Within HSE06, SiH2Cl2 [No. 43] is found to have a theoretical direct band gap of 6.69 eV and a theoretical band gap including spin-orbit coupling of 6.59 eV.
Within HSE06, AlMo(BO3)2 [No. 148] is found to have a theoretical direct band gap of 3.94 eV, a theoretical band gap including spin-orbit coupling of 3.77 eV, a density ρ of 4.49 g/cm3 and a formation energy ΔE_cp relative to the most competing phases of 12 meV per atom.
When ZnInGaO4 (R-3m) is measured, the band gap is 3.5 eV (single crystal). indium gallium zinc oxide [No. 63] was studied in GW (G₀W₀@r2SCAN), where its theoretical direct band gap equals 3.24 eV, its Z factor at the valence band edge equals 0.76, its QP weight at the CBM equals 0.84, its theoretical band gap including spin-orbit coupling equals 3.17 eV and its theoretical smallest direct gap including spin–orbit coupling (SOC) equals 3.24 eV.
Sr3NbV2O9 [No. 3] was studied in HSE06, where its theoretical direct band gap equals 1.72 eV.
Within HSE06, Cs2NaPt3RhTe6 [No. 166] is found to have a theoretical direct band gap of 1.26 eV.
Within r²SCAN, NaTlSiF6 [No. 149] is found to have a theoretical direct band gap of 6.13 eV and a theoretical band gap including spin-orbit coupling of 5.64 eV.
Within HSE06, Cs3PrPm2S6 [No. 12] (remark: 4f levels left out) is found to have a theoretical direct band gap of 3.26 eV.
Within r2SCAN+U, SrNi4O8 [No. 166] is found to have a theoretical direct band gap of 0.52 eV.
Within HSE06, SrMg2MnSe4 [Cmcm] is found to have a theoretical direct band gap of 2.88 eV.
(SF3)(BF4) [Pnma] was studied in HSE06, where its theoretical direct band gap equals 7.61 eV.
Within HSE06, Cu2BeGeS4 [No. 82] is found to have a theoretical direct band gap of 2.33 eV and a theoretical band gap including spin-orbit coupling of 2.20 eV.
Within HSE06, scheelite-type rubidium pertechnetate is found to have a theoretical direct band gap of 4.93 eV and a theoretical band gap including spin-orbit coupling of 4.93 eV.
Within HSE06, NaLiCoO3 [C2/c] is found to have a theoretical direct band gap of 2.34 eV.
Within r2SCAN+rVV10, Ag2MnSe3S [P21] is found to have a theoretical direct band gap of 0.74 eV.
C20H16N2O8 [No. 2] was studied in HSE06, where its theoretical direct band gap equals 2.79 eV and its theoretical band gap including spin-orbit coupling equals 2.67 eV.
zinc-blende manganese monosulfide was studied in rev-vdW-DF2, where its theoretical direct band gap equals 1.18 eV.
HgZnSi2As4 [No. 82] was studied in HSE06, where its theoretical direct band gap equals 1.43 eV and its theoretical band gap including spin-orbit coupling equals 1.32 eV.
Experiment gives LiInTe2 (I-42d) a band gap of 1.5 eV (tetragonal, direct) and a density of 4.87 g/cm³ (tetragonal). Within HSE06, chalcopyrite LiInTe2 [I-42d] is found to have a theoretical direct band gap of 2.29 eV, a theoretical band gap including spin-orbit coupling of 2.00 eV, a density ρ of 4.72 g/cm3 and a formation energy ΔE_cp relative to the most competing phases of -44 meV per atom.
CrSnF4 [No. 109] was studied in HSE06, where its theoretical direct band gap equals 3.52 eV and its theoretical band gap including spin-orbit coupling equals 3.47 eV.
Li4VTe3O12 [No. 3] was studied in r²SCAN, where its theoretical direct band gap equals 0.86 eV and its theoretical band gap including spin-orbit coupling equals 0.80 eV.
Sr3BiO3Cl3 [Pnma] was studied in HSE06, where its theoretical direct band gap equals 5.23 eV, its theoretical band gap including spin-orbit coupling equals 5.06 eV and its theoretical smallest direct gap including spin–orbit coupling (SOC) equals 5.07 eV.
Within HSE06, C12H16N2O4Se [No. 5] is found to have a theoretical direct band gap of 5.16 eV and a theoretical band gap including spin-orbit coupling of 5.16 eV.
Ba2Y2O5 [No. 123] was studied in HSE06, where its theoretical direct band gap equals 3.54 eV and its theoretical band gap including spin-orbit coupling equals 3.54 eV.
GeF4 [Cmce] was studied in HSE06, where its theoretical direct band gap equals 7.06 eV and its theoretical band gap including spin-orbit coupling equals 7.06 eV.